## S1 Sb4 Se7 Si1 in R3m
GGA-PBEsol results
unit cell volume (hexagonal axes): 1084 Å³
number of atoms in the cell: 39

## O8 Rh1 Tc2 in C2/m
r2SCAN+rVV10 results
volume of the unit cell: 278.1 Å³
number of atoms in the cell: 22
volume per atom: 12.64 Å³